Simulation summary

FeLi2O3 (Fdd2) / hybrid DFT (HSE06) / unit-cell volume: 812.2 Å³ / number of atoms in the cell: 96 / volume per atom: 8.460 Å³
Kr (P63/mmc) / rVV10 / unit-cell volume: 84.29 Å³ / number of atoms in the cell: 2
Nb2Co12As7 (P-6) / DFT (r2SCAN) / unit-cell volume (Z = 1): 263.6 Å³ / volume per atom: 12.55 Å³
Ba2SrInO (P4/mmm) / DFT-PBEsol / unit-cell volume (Z = 1): 151.5 Å³
hexagonal Eu2O3 / DFT-PBE / unit-cell volume: 73.67 Å³ / number of atoms in the cell: 5
NiMgY (Cmcm) / DFT (r2SCAN) / unit-cell volume: 254.8 Å³ / number of atoms in the cell: 12
AcAs (Fm-3m) / DFT (r2SCAN) / unit-cell volume (Z = 4): 267.5 Å³
CaHOBr (P6_3mc) / hybrid DFT (HSE06) / unit-cell volume: 140.7 Å³ / number of atoms in the cell: 8 / volume per atom: 17.59 Å³
MoMgN2 (P6_3/mmc) / DFT (r2SCAN) / unit-cell volume (8 atoms): 78.64 Å³
TiMo2Al2 (P4/mbm) / DFT-PBEsol / unit-cell volume (10 atoms): 152.4 Å³ / volume per atom: 15.24 Å³
ZrGe (Fm-3m) / SevenNet-0 (machine-learned potential) / unit-cell volume: 167.0 Å³ / number of atoms in the cell: 8
TiTa2Nb3N6 (P3m1) / DFT (LDA) / unit-cell volume: 123.8 Å³ / number of atoms in the cell: 12
NbTaGe (P4/nmm) / DFT-PBEsol / unit-cell volume (Z = 2): 101.4 Å³ / volume per atom: 16.90 Å³
MgIn2SiTeSe3 (Cm) / DFT-PBEsol / unit-cell volume (16 atoms): 418.3 Å³ / volume per atom: 26.14 Å³
Heusler AlRu2Nb / DFT-PBEsol / unit-cell volume: 229.6 Å³ / number of formula units Z: 4 / volume per atom: 14.35 Å³
Al3Zn5La2 (P-4m2) / r2SCAN+SOC / unit-cell volume (10 atoms): 199.0 Å³ / volume per atom: 19.90 Å³